First-principles data

- B3 P2 Sb1 (#156), +1.5% biaxial strain in the (0001) plane: DFT-r2SCAN energy relative to the unstrained cell 6.603 meV/atom, mean in-plane stress, positive in tension 5.097 GPa
- magnesium telluride (#160), -1% biaxial strain in the (0001) plane: PBEsol+D3(BJ) energy relative to the unstrained cell 1.238 meV/atom, mean in-plane stress, positive in tension -0.615 GPa
- As2 Na1 O7 Y1 (#5), +1% uniaxial strain along [100]: DFT-r2SCAN energy relative to the unstrained cell 0.397 meV/atom, uniaxial stress, positive in tension 0.881 GPa
- calcium magnesium oxide (#59), +2.4% biaxial strain in the (001) plane: BLYP energy relative to the unstrained cell 10.59 meV/atom, mean in-plane stress, positive in tension 5.860 GPa
- As1 In5 Sb2 Sn1 Te1 (#1), +3% biaxial strain in the (001) plane: PET-OMat-S+D3(BJ) (machine-learned potential) energy relative to the unstrained cell 10.54 meV/atom, mean in-plane stress, positive in tension 1.674 GPa
- NiAs-type IrSn, +1.5% biaxial strain in the (11-20) plane, other dimensions held: MACE-MPA-0 (machine-learned potential) energy relative to the unstrained cell 10.70 meV/atom, mean in-plane stress, positive in tension 5.466 GPa
- stibnite-type bismuth sulfide, -2.4% uniaxial strain along [001], other dimensions held: rVV10 energy relative to the unstrained cell 3.222 meV/atom, uniaxial stress, positive in tension -1.697 GPa
- KBe2BO3F2 (R32), -2.25% biaxial strain in the (10-10) plane: DFT-r2SCAN energy relative to the unstrained cell 5.174 meV/atom, mean in-plane stress, positive in tension -3.256 GPa
- B2 N1 P1 (#156), +2% biaxial strain in the (10-10) plane: optB88-vdW energy relative to the unstrained cell 11.84 meV/atom, mean in-plane stress, positive in tension 10.09 GPa
- fcc gold, +1.5% uniaxial strain along [111], other dimensions held: EAM (force field) energy relative to the unstrained cell 2.600 meV/atom, uniaxial stress, positive in tension 3.209 GPa
- N4 Sc2 Ti3 (#164), +2% biaxial strain in the (0001) plane, other dimensions held: MACE-MPA-0 (machine-learned potential) energy relative to the unstrained cell 13.67 meV/atom, mean in-plane stress, positive in tension 9.189 GPa
- BaCaCdSb2 (Cmc21), +2% uniaxial strain along [100]: DFT-r2SCAN energy relative to the unstrained cell 2.657 meV/atom, uniaxial stress, positive in tension 1.288 GPa
- Co6 Ni1 Pt1 (#12), +2.4% uniaxial strain along [100], other dimensions held: PET-OMat-S (machine-learned potential) energy relative to the unstrained cell 5.954 meV/atom, uniaxial stress, positive in tension 6.724 GPa
- wurtzite aluminum nitride, -3.6% biaxial strain in the (10-10) plane: MEAM (force field) energy relative to the unstrained cell 23.06 meV/atom, mean in-plane stress, positive in tension -9.792 GPa
- Ba2 Mg1 O6 U1 (#225), +3% biaxial strain in the (111) plane, other dimensions held: DFT-PBEsol energy relative to the unstrained cell 20.62 meV/atom, mean in-plane stress, positive in tension 7.045 GPa
- Al1 Co2 Mn1 (#225), +0.8% biaxial strain in the (001) plane: HSE12s (remark: doubtful) energy relative to the unstrained cell 0.856 meV/atom, mean in-plane stress, positive in tension 1.209 GPa
- Nb3Co2Cu (P-3m1), -2% uniaxial strain along [11-20]: MACE-MPA-0 (machine-learned potential) energy relative to the unstrained cell 1.058 meV/atom, uniaxial stress, positive in tension -1.393 GPa
- PdPbF6 (R-3), +1% biaxial strain in the (0001) plane: DFT-r2SCAN energy relative to the unstrained cell 0.221 meV/atom, mean in-plane stress, positive in tension 0.221 GPa
- Se1 Sn3 Te2 (#139), +1% uniaxial strain along [001]: WC energy relative to the unstrained cell 1.297 meV/atom, uniaxial stress, positive in tension 1.351 GPa
- Ca2 F8 Sn1 (#12), +1.5% shear strain between [010] and [001]: vdW-DF energy relative to the unstrained cell 0.113 meV/atom, shear stress 0.176 GPa
- Ge1 Si1 Sn3 (#160), +3.6% shear strain between [1-100] and [0001]: DFT-HSE06 energy relative to the unstrained cell 3.794 meV/atom, shear stress 1.136 GPa
- As1 In7 N2 P4 (#160), -2.25% uniaxial strain along [11-20], other dimensions held: GFN1-xTB (tight binding) energy relative to the unstrained cell 3.661 meV/atom, uniaxial stress, positive in tension -2.151 GPa
- O6 Pb1 Sn1 Ti2 (#38), -0.5% uniaxial strain along [100]: SevenNet-l3i5 (machine-learned potential) energy relative to the unstrained cell 0.101 meV/atom, uniaxial stress, positive in tension -0.461 GPa
- O6 Ru2 Sr1 (#162), -4.5% biaxial strain in the (0001) plane, other dimensions held: DFT-PBEsol energy relative to the unstrained cell 63.91 meV/atom, mean in-plane stress, positive in tension -17.60 GPa
- Au5 Cr1 (#65), -1.2% uniaxial strain along [010]: PET-OMat-S (machine-learned potential) energy relative to the unstrained cell 0.356 meV/atom, uniaxial stress, positive in tension -0.541 GPa
- indium bismuthide (#187), -2% uniaxial strain along [0001]: DFT-HSE06 (remark: doubtful) energy relative to the unstrained cell 4.146 meV/atom
- Pd6Se (R-3m), -1% uniaxial strain along [1-100]: PET-OMat-S (machine-learned potential) energy relative to the unstrained cell 0.088 meV/atom, uniaxial stress, positive in tension -0.207 GPa
- zinc molybdate (#13), -3% biaxial strain in the (100) plane: DFT-PBEsol energy relative to the unstrained cell 14.70 meV/atom, mean in-plane stress, positive in tension -7.383 GPa
- Co1 Ni5 (#10), +1.5% biaxial strain in the (100) plane: SevenNet-l3i5 (machine-learned potential) energy relative to the unstrained cell 5.730 meV/atom, mean in-plane stress, positive in tension 5.583 GPa
- cubic BAs (F-43m), +1% uniaxial strain along [001]: GFN1-xTB (tight binding) energy relative to the unstrained cell 1.018 meV/atom, uniaxial stress, positive in tension 2.482 GPa
- ScTaO4 (C2/c), -3.6% biaxial strain in the (001) plane: DFT-r2SCAN energy relative to the unstrained cell 25.91 meV/atom, mean in-plane stress, positive in tension -11.05 GPa
- Ag1 Ca4 Pt1 (#15), +1.6% biaxial strain in the (001) plane: PET-OMat-S (machine-learned potential) energy relative to the unstrained cell 2.508 meV/atom, mean in-plane stress, positive in tension 0.808 GPa